Calculated properties

| Compound | Symmetry | System | Method | Formation energy of a close antisite pair [eV] |
|---|---|---|---|---|
| rhombohedral Bi$_{2}$Ge$_{3}$Te$_{6}$ | R3m, rhombohedral | interchange of one Bi atom and one Ge atom, charge: 0 | r2SCAN+rVV10 | -0.39 |
| monoclinic Y$_{5}$Ru$_{2}$O$_{12}$ | C2/m, monoclinic | interchange of one Ru atom and one Y atom, charge: 0 | r2SCAN | 3.02 |